Computed values

LiSbP2Se6 (R-3) by r²SCAN => cell volume (hexagonal axes, 60 atoms) 1579 Å³, volume per atom 26.31 Å³
Co2Pt4AuCu (P4mm) by PET-OMat-S (machine-learned potential) => cell volume (8 atoms) 115.1 Å³
Mg2Y3Sc (P4/mmm) by MS-PBEl => cell volume (6 atoms) 171.8 Å³, volume per atom 28.63 Å³
MnZn3Ga (C2/c) by r²SCAN => cell volume (Z = 8) 580.0 Å³
Au2Ag7Sn3 (Amm2) by GGA-PBEsol => cell volume 451.1 Å³, number of atoms in the cell 24, volume per atom 18.80 Å³
WNb2C3 (Cm) by HSE12 => cell volume 131.7 Å³, number of formula units Z 2, volume per atom 10.98 Å³
Nb5Mo (Cmmm) by TM => cell volume 208.5 Å³, number of atoms in the cell 12, volume per atom 17.37 Å³
LaAl2Pb2 (P-3m1) by LDA => cell volume 133.3 Å³, number of atoms in the cell 5
Rh2Al3 (P-3m1) by SevenNet-0 (machine-learned potential) => cell volume (Z = 1) 77.78 Å³
RuCoAl2 (Cmmm) by PET-OMat-S (machine-learned potential) => cell volume 101.2 Å³, number of atoms in the cell 8
Sr2Cu5F14 (C2/c) by r²SCAN => cell volume (84 atoms) 1037 Å³
HfTiRuN3 (P3m1) by GGA-PBE => cell volume 62.46 Å³, number of atoms in the cell 6
Ge (P43212) by GGA-PBE => cell volume (12 atoms) 259.2 Å³
TaNbC2 (P4/mmm) by r²SCAN+SOC => cell volume 44.68 Å³, number of formula units Z 1, volume per atom 11.17 Å³
Ba9Sc2Hf6O23F2 (I4/mmm) by r²SCAN => cell volume 1257 Å³, number of atoms in the cell 84, volume per atom 14.97 Å³
Ta2WRu (F-43m) by PET-OMAD-S (machine-learned potential) => cell volume 254.7 Å³, number of atoms in the cell 16, volume per atom 15.92 Å³